Computed values

| crystal | case | functional | remark | result |
|---|---|---|---|---|
| amorphous Nb2O5 | Pb on Nb's site, mean over sites, Fermi level at the valence band's top, against fcc Pb and bcc Nb | DFT (r2SCAN) | the same calculation in HSE06 failed its lab check; a learned potential made the glass | formation energy in charge state 0 8.75 eV; formation energy in charge state -1 9.24 eV; formation energy in charge state -2 11.17 eV; formation energy in charge state -3 12.45 eV |
| a-Ga₄₀O₆₀ | point defect Oᵢ, mean over sites, Fermi level at the valence band's top, against O2 molecules | DFT (r2SCAN) | the same calculation in HSE06 failed its lab check; a learned potential made the glass | formation energy in charge state +1 0.22 eV; formation energy in charge state 0 0.88 eV; formation energy in charge state -1 2.37 eV; formation energy in charge state -2 3.51 eV |
| zircon-type ZrSiO₄ | point defect V_O (q = 0), charge state 0 | hybrid DFT (HSE06) | this method missed its lab check | formation energy referenced to half an isolated O₂ molecule 5.91 eV |
| amorphous TeO2 | Sb on Te's site, mean over sites, Fermi level at the valence band's top, against rhombohedral Sb and trigonal Te | DFT (r2SCAN) | the same calculation in HSE06 failed its lab check; a learned potential made the glass | formation energy in charge state +1 -1.68 eV; formation energy in charge state 0 0.02 eV; formation energy in charge state -1 0.55 eV |
| amorphous La2Hf2O7 | interstitial O, mean over sites, Fermi level at the valence band's top, against O2 molecules | DFT (r2SCAN) | the same calculation in HSE06 failed its lab check; a learned potential made the glass | formation energy in charge state +1 0.03 eV; formation energy in charge state 0 0.06 eV; formation energy in charge state -1 1.27 eV; formation energy in charge state -2 1.88 eV |
| a-O₆₆.₆₇Ti₃₃.₃₃ | point defect Mg_Ti, mean over sites, Fermi level at the valence band's top, against hcp Mg and ω-Ti | DFT (r2SCAN) | the same calculation in HSE06 failed its lab check; a learned potential made the glass | formation energy in charge state 0 4.62 eV; formation energy in charge state -1 6.01 eV; formation energy in charge state -2 6.64 eV |
| a-Ge₃₃.₃₃O₆₆.₆₇ | point defect P_O, mean over sites, Fermi level at the valence band's top, against black P and O2 molecules | DFT (r2SCAN) | the same calculation in HSE06 failed its lab check; a learned potential made the glass | formation energy in charge state +1 1.92 eV; formation energy in charge state 0 4.36 eV; formation energy in charge state -1 7.31 eV |
| a-O₆₆.₆₇Si₃₃.₃₃ | point defect Niᵢ, mean over sites, Fermi level at the valence band's top, against fcc Ni | DFT (r2SCAN) | the same calculation in HSE06 failed its lab check; a learned potential made the glass | formation energy in charge state +2 -1.53 eV; formation energy in charge state +1 -0.45 eV; formation energy in charge state 0 3.20 eV |
| amorphous Al2O3 | Mo on Al's site, mean over sites, Fermi level at the valence band's top, against bcc Mo and fcc Al | DFT (r2SCAN) | the same calculation in HSE06 failed its lab check; a learned potential made the glass | formation energy in charge state +3 0.57 eV; formation energy in charge state +2 0.87 eV; formation energy in charge state +1 2.52 eV; formation energy in charge state 0 5.05 eV; formation energy in charge state -1 9.14 eV |
| a-La₄₀O₆₀ | point defect Hf_La, mean over sites, Fermi level at the valence band's top, against hcp Hf and double hcp La | DFT (r2SCAN) | the same calculation in HSE06 failed its lab check; a learned potential made the glass | formation energy in charge state +1 -2.74 eV; formation energy in charge state 0 0.51 eV; formation energy in charge state -1 3.89 eV |
| a-O₆₀Sc₄₀ | point defect Ge_Sc, mean over sites, Fermi level at the valence band's top, against Ge and hcp Sc | DFT (r2SCAN) | the same calculation in HSE06 failed its lab check; a learned potential made the glass | formation energy in charge state +1 3.07 eV; formation energy in charge state 0 6.51 eV; formation energy in charge state -1 8.69 eV |
| amorphous HfO2 | Pt on Hf's site, mean over sites, Fermi level at the valence band's top, against fcc Pt and hcp Hf | DFT (r2SCAN) | the same calculation in HSE06 failed its lab check; a learned potential made the glass | formation energy in charge state +1 9.98 eV; formation energy in charge state 0 10.43 eV; formation energy in charge state -1 12.40 eV; formation energy in charge state -2 13.88 eV; formation energy in charge state -3 17.04 eV; formation energy in charge state -4 19.67 eV |
| a-O₇₁.₄₃Ta₂₈.₅₇ | point defect Hᵢ, mean over sites, Fermi level at the valence band's top, against H2 molecules | hybrid DFT (HSE06) | this method failed its lab check; a learned potential made the glass; the carrier often lies away from the defect | formation energy in charge state 0 0.82 eV |
| a-Al₅₀N₅₀ | point defect V_N, mean over sites, Fermi level at the valence band's top, against N2 molecules | DFT (r2SCAN) | the same calculation in HSE06 failed its lab check in oxides; a learned potential made the glass | formation energy in charge state +3 0.99 eV; formation energy in charge state +2 1.56 eV; formation energy in charge state +1 2.06 eV; formation energy in charge state 0 4.30 eV; formation energy in charge state -1 6.47 eV |
| amorphous HfAl2O5 | Al vacancy, mean over sites, Fermi level at the valence band's top, against fcc Al | DFT (r2SCAN) | the same calculation in HSE06 failed its lab check; a learned potential made the glass | formation energy in charge state -1 11.48 eV; formation energy in charge state -2 12.44 eV; formation energy in charge state -3 13.53 eV |
| cuprite cuprous oxide | point defect V_O (q = 0), charge state 0 | DFT (r2SCAN) | this method missed its lab check | formation energy referenced to half an isolated O₂ molecule 2.25 eV |
| a-O₆₆.₆₇Zr₃₃.₃₃ | point defect Nb_Zr, mean over sites, Fermi level at the valence band's top, against bcc Nb and ω-Zr | DFT (r2SCAN) | the same calculation in HSE06 failed its lab check; a learned potential made the glass | formation energy in charge state +1 0.02 eV; formation energy in charge state 0 3.08 eV; formation energy in charge state -1 6.72 eV |
| a-N₄₀O₂₀Si₄₀ | point defect O_N, mean over sites, Fermi level at the valence band's top, against O2 molecules and N2 molecules | DFT (r2SCAN) | the same calculation in HSE06 failed its lab check in oxides; a learned potential made the glass; a lower structure may be missing | formation energy in charge state +1 -3.00 eV; formation energy in charge state 0 -0.71 eV; formation energy in charge state -1 0.71 eV |
| a-Al₂₈.₅₇Mg₁₄.₂₉O₅₇.₁₄ | point defect Si_Al, mean over sites, Fermi level at the valence band's top, against Si and fcc Al | DFT (r2SCAN) | the same calculation in HSE06 failed its lab check; a learned potential made the glass | formation energy in charge state +1 -1.29 eV; formation energy in charge state 0 2.82 eV; formation energy in charge state -1 6.24 eV |
| a-O₆₀Sr₂₀Ti₂₀ | point defect N_O, mean over sites, Fermi level at the valence band's top, against N2 molecules and O2 molecules | hybrid DFT (HSE06) | this method failed its lab check; a learned potential made the glass | formation energy in charge state +1 2.71 eV; formation energy in charge state 0 5.34 eV; formation energy in charge state -1 7.38 eV |